Calculated properties

Formula & Space group & Method & Result \\
\hline
wurtzite ZnTe & P63mc & MACE-MPA-0+D3(BJ) (machine-learned potential) & volume of the conventional unit cell (Z = 2) 114.8 Å³ \\
Cd1 Ga4 P4 Se1 & R3m & PET-OMAD-S (machine-learned potential) & volume of the conventional unit cell (hexagonal axes) 643.5 Å³; number of atoms in the cell 30 \\
Ge1 Ir1 Ta1 & Pnma & DFT (PBE) & volume of the conventional unit cell 189.1 Å³; number of atoms in the cell 12; volume per atom 15.76 Å³ \\
strontium metaniobate (SrNb₂O₆) & Pbcn & DFT (r2SCAN) & volume of the conventional unit cell 485.0 Å³; number of formula units Z 4 \\
orthorhombic barium indium oxide & - & DFT (PBE) & volume of the conventional unit cell (Z = 4) 638.6 Å³ \\
Ga3 Ni3 Sn4 & Im3̄m & DFT (r2SCAN) & volume of the conventional unit cell (Z = 4) 725.6 Å³; volume per atom 18.14 Å³ \\
Sn2GeS3 & P-3m1 & SevenNet-l3i5 (machine-learned potential) & volume of the conventional unit cell 140.4 Å³; number of atoms in the cell 6; volume per atom 23.40 Å³ \\
Hg2 Mg2 Se1 Te3 & P3m1 & DFT (PBEsol) & volume of the conventional unit cell 260.7 Å³; number of formula units Z 1 \\
dipotassium monoxide (K₂O) & P4₂/mnm & SevenNet-0+D3(BJ) (machine-learned potential) & volume of the conventional unit cell (6 atoms) 153.5 Å³ \\
Bi2 Co1 In2 Ni1 & R3m & BEEF-vdW & volume of the conventional unit cell (hexagonal axes) 407.7 Å³; number of atoms in the cell 18 \\
Cs1 Cu2 I4 Tl1 & I222 & PET-MAD-S 1.6+D3(BJ) (machine-learned potential) & volume of the conventional unit cell 623.5 Å³; number of formula units Z 2 \\
Be1 Ni1 & Pm3̄m & SevenNet-l3i5 (machine-learned potential) & volume of the conventional unit cell (2 atoms) 17.67 Å³ \\